Computed values

GGA-PBEsol run on Ga₃P₂As (space group Cc), (010) slab, 11.7 Å thin film finished: surface energy = 0.79 J/m²
r2SCAN+rVV10 run on C22H22MnN8O6S2 (space group P-1) finished: shear modulus = 6.2 GPa, Young's modulus = 16.1 GPa, Poisson ratio = 0.30, density = 1.61 g/cm³, hydrostatic bulk modulus = 11.5 GPa, universal anisotropy index = 2.8
r2SCAN+rVV10 run on Ta₂O₅ (110) (B-type pentoxide type) covered by In (101) finished: spacing = 2.25 Å
r2SCAN+rVV10 run on Cu₂BaGeSe₄ (space group I222) finished: mean Bader charge (Ba) = 1.49 e, mean Bader charge (Cu) = 0.33 e, mean Bader charge (Ge) = 1.02 e, mean Bader charge (Se) = -0.79 e
r²SCAN run on PdHo₂BaO₅ (space group P4/mbm), T/K = 600 finished: lattice thermal conductivity = 1.8 W/(m K), isotopically pure lattice thermal conductivity = 1.8 W/(m K), lattice thermal conductivity in 100 nm grains = 1.7 W/(m K), lattice thermal diffusivity = 0.64 mm²/s, isochoric heat capacity = 2.88 MJ/(m³ K), heat capacity weighted anharmonic linewidth percent of frequency = 7.3
r2SCAN with HSE06 band edges run on ZrBi deposited on 6H-SiC (0001̄) (remark: this method failed its lab check) finished: electron barrier = 1.28 eV, hole barrier = 1.63 eV
r2SCAN+rVV10 run on TaN (101̄1) (ε-TaN structure) covered by Cr (110) finished: work of separation = 3.77 J/m², work of adhesion (at most twice the metal's surface energy) = 3.77 J/m², contact angle = 78 degrees, spacing = 1.53 Å
PET-MAD-S 1.6 (machine-learned potential) run on Pt₅S₅Se₃Te₂ (space group P3m1), neutral platinum-on-selenium antisite defect (site 2 of 3), 45-atom host supercell, chemical potentials taken from the elemental phases (remark: doubtful: it includes the strain energy of another functional's geometry) finished: defect formation energy = 1.53 eV